Simulation summary

TaCo2Ga (Fm-3m); r²SCAN; net magnetic moment μ 0.50 Bohr magnetons per atom
RhCo3C (Pm-3m), on the lattice of RhCo3N; HSE06; net magnetic moment μ 1.40 Bohr magnetons per atom
HgBiSb (C2/m); r2SCAN+rVV10; net magnetic moment μ 0.00 Bohr magnetons per atom
HfTi3O5 (Cm); r2SCAN+U; net magnetic moment μ 0.05 Bohr magnetons per atom
Sr2Mg12Mn4Rh9Pd8 (P-3m1); r2SCAN+rVV10; net magnetic moment μ 0.00 Bohr magnetons per atom
Cs3Cr2Se4 (C2/c); r2SCAN+rVV10; net magnetic moment μ 0.78 Bohr magnetons per atom
W9CoAl3C3 (P63/mmc); r²SCAN; net magnetic moment μ 0.00 Bohr magnetons per atom
VWCoIr (Pmmm); r²SCAN; net magnetic moment μ 0.00 Bohr magnetons per atom
Zn2InOF5 (Cmm2); r2SCAN+rVV10; net magnetic moment μ 0.00 Bohr magnetons per atom
OsTlCl6 (R-3m); HLE17; net magnetic moment μ 0.00 Bohr magnetons per atom
Rb3Au3Zn4 (P21/m); r²SCAN; net magnetic moment μ 0.00 Bohr magnetons per atom
Zn2SiS2 (Cm); r²SCAN; net magnetic moment μ 0.00 Bohr magnetons per atom
Sr3ZrFe2O9 (P4/mmm); TM; net magnetic moment μ 0.46 Bohr magnetons per atom
LiNbCoAl (P42/mmc); PBEsol; net magnetic moment μ 0.13 Bohr magnetons per atom
KTa8C4Se8 (P-3m1); r²SCAN; net magnetic moment μ 0.00 Bohr magnetons per atom
Ti4AgCdC2 (P-6m2); r²SCAN (remark: the magnetic order is undecided); net magnetic moment μ 0.07 Bohr magnetons per atom
NbSiTe6 (C2/m); r2SCAN+rVV10; net magnetic moment μ 0.00 Bohr magnetons per atom
EuSc(BO3)2 (R-3); r²SCAN; net magnetic moment μ 0.60 Bohr magnetons per atom
LaPdCuGa2 (P4/nmm); PBEsol; net magnetic moment μ 0.00 Bohr magnetons per atom
ScInTiO5 (Pnma); HSE06; net magnetic moment μ 0.00 Bohr magnetons per atom
LiCeEuSe3 (Cmcm); r2SCAN+rVV10; net magnetic moment μ 1.33 Bohr magnetons per atom
BaCoC (Pnma); r²SCAN; net magnetic moment μ 0.00 Bohr magnetons per atom
ScTa2Fe9 (R-3m); r²SCAN; net magnetic moment μ 1.52 Bohr magnetons per atom
AuInHfO5 (C2/m); r²SCAN; net magnetic moment μ 0.00 Bohr magnetons per atom
Co6CuP4 (P-6m2); r²SCAN; net magnetic moment μ 0.00 Bohr magnetons per atom
La3Ga2Se7 (P3); r2SCAN+rVV10; net magnetic moment μ 0.00 Bohr magnetons per atom
Ni5Si (Pmmn), (010) surface, 10.9 Å film; MS-PBEl; net magnetic moment μ 0.35 Bohr magnetons per atom
Mg30NiNbO32 (P4/mmm); r2SCAN+U; net magnetic moment μ 0.02 Bohr magnetons per atom
La2TeS2 (Pnma); HSE06+D3; net magnetic moment μ 0.00 Bohr magnetons per atom
LiEu3O4 (Pnma); r²SCAN; net magnetic moment μ 2.50 Bohr magnetons per atom
Ti5HgB8 (P-6m2); r²SCAN; net magnetic moment μ 0.00 Bohr magnetons per atom
K3Na3Sb2O8 (P2); PBEsol; net magnetic moment μ 0.00 Bohr magnetons per atom